DFT results

* Cs2CaHgCl6 (Fm-3m): r²SCAN+rVV10 shifted to the HSE06 gap photon energy hν at the 10 per micron onset of direct absorption 4.80 eV, optical absorption coefficient for vertical transitions at a wavelength of 589 nm 0.00 per μm, maximum theoretical PV efficiency for a 0.5-micrometer-thick absorber (direct absorption only) 0.0 %
* Li3Mg2IrO6 (C2/m): r²SCAN shifted to the HSE06 gap photon energy hν at the 10 per micron onset of direct absorption 1.60 eV, maximum theoretical PV efficiency for a 0.5-micrometer-thick absorber (direct absorption only) 28.9 %
* ordered In1.5Ga0.5O3 (Ia-3): r²SCAN shifted to the HSE06 gap photon energy hν at the 10 per micron onset of direct absorption 4.03 eV, optical absorption coefficient for vertical transitions at a wavelength of 589 nm 0.00 per μm, maximum theoretical PV efficiency for a 0.5-micrometer-thick absorber (direct absorption only) 1.9 %
* K2CdZnF6 (Fm-3m): r²SCAN shifted to the HSE06 gap photon energy hν at the 10 per micron onset of direct absorption 7.75 eV, optical absorption coefficient for vertical transitions at a wavelength of 589 nm 0.00 per μm, maximum theoretical PV efficiency for a 0.5-micrometer-thick absorber (direct absorption only) 0.0 %